DFT results

1. B20 NiSi (P213): PET-OMat-S (machine-learned potential) lowest optical phonon at the zone centre (negative if imaginary) 116.6 cm⁻¹
2. Ca3 I2 Mg1 P1 Sb1 (#6), on the lattice of Ca3MgPAsI2: DFT-r2SCAN lowest optical phonon at the zone centre (negative if imaginary) 46.56 cm⁻¹
3. YSc4 intermetallic (#139): DFT-PBEsol lowest optical phonon at the zone centre (negative if imaginary) 79.24 cm⁻¹
4. Mo3 S6 Te2 Ti1 (#156): rVV10 lowest optical phonon at the zone centre (negative if imaginary) 14.34 cm⁻¹
5. Cd1 Hg1 Mg1 S4 Zn1 (#6): DFT-r2SCAN lowest optical phonon at the zone centre (negative if imaginary) 31.99 cm⁻¹
6. Ge2 Mo2 Si4 W1 (#12): PET-MAD-S 1.6 (machine-learned potential) lowest optical phonon at the zone centre (negative if imaginary) 152.0 cm⁻¹
7. potassium zinc antimonide (K4ZnSb2) (#166): PET-OMAD-S (machine-learned potential) lowest optical phonon at the zone centre (negative if imaginary) 20.24 cm⁻¹, mean lattice thermal conductivity at 300 K 0.672 W/(m K), lattice thermal conductivity across the c axis at 300 K 0.717 W/(m K), lattice thermal conductivity along the c axis at 300 K 0.583 W/(m K), mean lattice thermal conductivity at 300 K with a single isotope of each element 0.673 W/(m K)
8. sodium rhodium chloride (NaRhCl6) (#148): SevenNet-l3i5 (machine-learned potential) lowest optical phonon at the zone centre (negative if imaginary) 43.74 cm⁻¹